Simulation summary

| formula | symmetry | theory | remark | result |
|---|---|---|---|---|
| SrCo2O3 | Cmmm | DFT-r2SCAN | another spin order may be lower | total magnetic moment 2.50 μB per formula unit |
| InVSe4 | P21/c | DFT-PBEsol | another spin order may be lower | magnetic moment 1.46 μB per formula unit |
| orthorhombic C4 Hf3 Lu1 | Cmmm | DFT-r2SCAN | - | magnetic moment 0.00 μB per formula unit |
| Cr2Ti3O8 | C2/m | DFT-r2SCAN | doubtful: the cells may be in different spin or electronic states, so their differences needn't come from the stated change; another spin order may be lower | net magnetic moment 6.00 μB per formula unit |
| rhombohedral Cu1 Sb3 Sn2 | R3m | r2SCAN+rVV10 | - | net magnetic moment 0.00 μB/formula unit |
| cubic Fe1 Mn1 Ti2 | Fm-3m | DFT-r2SCAN | - | total magnetic moment 1.9 μB per formula unit |
| Be6NbO7(BO3) | P2 | DFT-r2SCAN | - | total spin moment per formula unit 0.00 μB |
| tetragonal As1 Cs1 Ge1 Rh4 Si1 | P4/nmm | DFT-r2SCAN | - | total magnetic moment 0.00 μB/formula unit |